Simulation summary

compound  symmetry  functional  remark  magnetic moment [μB per formula unit]
Ba3Cd4Cu2Ge6  No. 139  DFT-r2SCAN  -  0.00
Li2MgSi  No. 215  DFT-HSE06  -  0.00
Ag2MgSnTe4  No. 121  r2SCAN+rVV10  -  0.00
Mn6PdPt  No. 225  DFT-PBEsol  another spin order may be lower  2.71
AsGaRh2  No. 4  r2SCAN+rVV10  -  0.00
Al4CuMn3  No. 47  BLYP  other calculations of this phase find no net moment  5.08
AgCuGdI5  No. 9  DFT-r2SCAN  the magnetic order is undecided  7.00
Ti2S3  Cmc21  r2SCAN+rVV10  -  0.00
Pb2CdI6  P-3m1  r2SCAN+rVV10  -  0.00
Al14RbTe2Th6Y2  No. 166  DFT-r2SCAN  -  0.00
Li3CaMnAs3  R-3  DFT-PBEsol  -  0.00
ClCs3Te  No. 194  r2SCAN+rVV10  -  0.00
AlBa2O6Ru  No. 225  DFT-r2SCAN  not the ground state  3.0
Au2CoSn  No. 123  optB88-vdW+SOC  another spin order may be lower  1.49
C2LaOs  No. 9  DFT-r2SCAN  -  0.00
DyNbO4  No. 141  DFT-r2SCAN  4f moments left out  0.00
Ba3Ir4Sn4  No. 217  DFT-r2SCAN  -  0.00
La17O48Sc15  No. 2  DFT-r2SCAN  -  0.00
NiTiTl  No. 189  optB86b-vdW  -  0.42
Sn4P3  R-3m  DFT-r2SCAN  -  0.00
F6RbRu  No. 166  SCAN  other calculations of this phase find no net moment  3.00
Cl7FeSe  No. 1  r2SCAN+rVV10  -  0.00
Co2Fe6NiPt3  No. 38  DFT-PBEsol  another spin order may be lower  20.66
Br2Cl6Li6V  No. 225  DFT-r2SCAN  another spin order may be lower  3.0